First-principles data

CoSb2Se4 [C2/m] by r2SCAN+rVV10 → minimum Co–Se interatomic distance 2.48 Å, minimum Sb–Se interatomic distance 2.63 Å
SC16 gallium monoarsenide, under uniaxial strain of +2% in the [001] direction by GFN1-xTB (tight binding) → strain energy 2.317 meV atom⁻¹, uniaxial stress (+ tensile, − compressive) 1.669 GPa
CsBr4 [P2_1/c, No. 14] by r2SCAN+rVV10 → energy separation between the two highest valence bands 0.00 eV
Bi-doped NiSi(101)/Si(111) interface (Bi on Si site), 1.95×10¹⁴ cm⁻² by HSE06 (remark: an idealized interface; the same calculation in r2SCAN failed its lab check) → energy with respect to the main interfacial site when replacing Si in the silicon interior 1.12 eV, substitutional impurity energy in the third atomic plane of silicon, referenced to the principal interface site 0.79 eV, relative energy E_rel at the silicon site in the 1st atomic plane of NiSi (main interface site taken as zero) 0.00 eV, energy for Si-site substitution in the NiSi interior with respect to the main interfacial site 1.67 eV
TiZrGe [Pmm2, No. 25] by r²SCAN → density of electronic states g(E) within roughly 0.2 eV on either side of the Fermi level 0.779 states/eV per atom, orientationally averaged unscreened plasma frequency 3.470 eV
MgCuF4 [P2_1/c, No. 14], same cell size and shape as MgAgF4 by PBEsol → net magnetization 0.17 μ_B/atom
Si0.54Al0.31P0.15O1.92 glass by r2SCAN+rVV10 (remark: a learned potential made the glass) → average Born dynamical charge of aluminum 2.73 e, average Born dynamical charge of oxygen -1.61 e, average Born dynamical charge of phosphorus 3.54 e, average Born dynamical charge of silicon 3.17 e
SrGaSb [P3m1] by PET-OMat-S+D3(BJ) (machine-learned potential) (remark: without LO-TO splitting) → highest-frequency Γ mode without LO–TO splitting 173 cm-1